{"compound": "Ga₂PAs", "space_group": "P3m1", "method": "r²SCAN", "unit cell volume [Å³]": 85.89, "number of formula units Z": 1}
{"compound": "Pa₃SbN₄", "space_group": "R3̄m", "method": "r²SCAN", "unit cell volume (hexagonal axes) [Å³]": 411.8, "number of atoms in the cell": 24, "volume per atom [Å³]": 17.16}
{"compound": "NbPdNO", "space_group": "P4/nmm", "method": "BEEF-vdW", "conventional cell volume [Å³]": 89.44, "number of formula units Z": 2}
{"compound": "Mn₅BeTe₆", "space_group": "Cm", "method": "HSE", "remark": "not the ground state", "unit cell volume (Z = 2) [Å³]": 742.8}